When V5Ga4 in I4/mmm is calculated with r2SCAN, the electrons per atom (filled shells, V 3d) is 4.0, the band centre from the Fermi level (filled shells, V 3d) is -1.61 eV, the electrons per atom (filled shells, Ga 4s) is 1.1, the band centre from the Fermi level (filled shells, Ga 4s) is -7.13 eV, the electrons per atom (filled shells, Ga 4p) is 2.4 and the band centre from the Fermi level (filled shells, Ga 4p) is -3.78 eV. When potassium metaantimonate in #148 (at 600 kelvin) is calculated with r2SCAN, the median speed (heat carriers along the best direction) is 2.5 km/s and the median lifetime (heat carriers along the best direction) is 4.4 ps. When Cd at the Hf position in CoHfSi in #62 (substituted fraction x = 1/8) is calculated with PBEsol, the substitution energy is 2.7 eV. We ran r2SCAN on the interface between Hf₀.₅Zr₀.₅O₁.₂₂N₀.₅₂ and GaN (remark: a learned potential made the glass) and found that its insulator density is 7.466 g/cm³ and its insulator's optical permittivity is 5.390. When CdZn4S3Te2 in Imm2 is calculated with r2SCAN, the lowest optical phonon at the zone centre (negative if imaginary) is 37.00 cm⁻¹. We ran r²SCAN+rVV10 on Hf₂SbSe₂ in #166 and found that its nearest neighbours (Hf–Se) is 2.67 Å and its nearest neighbours (Hf–Sb) is 2.88 Å. When the (010) surface of ZrSb2 in Pnnm (ending in Sb over Sb and Zr) is calculated with r2SCAN, the work function is 4.8 eV. When NaScAg2Cl6 in R3 is calculated with HSE06+BSE, the binding energy of the lowest direct exciton is 1.255 eV, the energy of the lowest bright exciton is 3.357 eV and the refractive index at 589 nm with excitons is 1.960. We ran r2SCAN on a neutral Ge vacancy in Mn2Ge in P63/mmc (Ge-rich) (remark: ends as Mn on Ge's site beside a vacancy of Mn) and found that its unrelaxed formation energy is 1.96 eV and its change of net moment is 0.6 μB. We ran r2SCAN on MoP in Pnma and found that its lowest optical phonon at the zone centre (negative if imaginary) is 164.1 cm⁻¹. We ran r2SCAN on the (010) surface of ZnSiAsP in Cc (ending in ZnAs over SiP, from the bulk band edges) and found that its surface electron affinity is 4.0 eV. We ran r²SCAN+rVV10 on Rb2Tl2Te2S in C2/m and found that its states at the Fermi level per eV per atom of its element (Tl 6s) is 0.051, its states at the Fermi level per eV per atom of its element (Tl 6p) is 0.014, its states at the Fermi level per eV per atom of its element (Te 5s) is 0.002, its states at the Fermi level per eV per atom of its element (Te 5p) is 0.13 and its states at the Fermi level per eV per atom of its element (S 3p) is 0.015. When Cu₂Sn₂Ca₃As₄ in #164 is calculated with PET-OMAD-S (machine-learned potential), the lowest optical phonon at the zone centre (negative if imaginary) is 34.88 cm⁻¹. When actinium oxychloride in #129 is calculated with r2SCAN, the energy above hull is 0.0 meV/atom, the cohesive energy is 6.07 eV/atom, the density is 7.14 g/cm³ and the formation energy with spin-orbit coupling is -3.513 eV/atom. Experiment gives it a density of 7.23 g/cm³ (tetragonal). We ran r²SCAN+rVV10 on Tl2HgZn2I6 in P-1 and found that its nearest neighbours (Zn–I) is 2.55 Å and its nearest neighbours (Tl–Hg) is 3.19 Å. We ran r²SCAN + SOC on C₃H₈ClNO₂ in #19 and found that its valence spin splitting is 9 meV and its conduction spin splitting is 0.00 meV.